DFT results

r2SCAN+D3(BJ) run on VMoS3Te (P3m1, trigonal) finished: lowest optical phonon at the zone centre (negative if imaginary) = 27.90 cm⁻¹
DFT (r2SCAN) run on La-Co-In compound La4CoIn3 (P4/mmm, tetragonal) finished: interband ε2 (0.5 eV) = 53, interband ε2 (0.75 eV) = 43, interband ε2 (1 eV) = 29, interband ε2 (1.25 eV) = 27, interband ε2 (1.5 eV) = 27, interband ε2 (2 eV) = 26
r2SCAN+U+rVV10 run on copper manganese oxide CuMn5O12 (C2/m, monoclinic) finished: field gradient Vzz (Cu) = 9.48 ×10²¹ V/m², field gradient's asymmetry (Cu) = 0.43, quadrupole coupling size (Cu) = 50.4 MHz, highest NQR line (Cu) = 26.0 MHz
r2SCAN+rVV10 run on Tb3NTe3 (P21/c, monoclinic) (remark: 4f levels left out) finished: gap slope with pressure = -53.5 meV/GPa, calculated gap slope with log volume = 2.91 eV, calculated least direct gap slope with log volume = 2.91 eV, hydrostatic bulk modulus = 54.4 GPa
r2SCAN with HSE06 band edges run on ZrO2–Tl interface (remark: a learned potential made the glass; doubtful) finished: hole barrier = 4.08 eV
r2SCAN+U run on barium uranium oxide Ba3U4O12 (C2/m, monoclinic) finished: mean Bader basin volume (Ba) = 23.7 Å³, mean Bader basin volume (U) = 16.5 Å³, mean Bader basin volume (O) = 15.8 Å³
DFT (r2SCAN) run on palladium chromium oxide PdCrO4 (C2/c, monoclinic) finished: mean electron mass = 4.50 m_e
DFT (r2SCAN) run on YGdO2S (P3m1, trigonal) finished: distance to the next valence band of its spin = 0.00 eV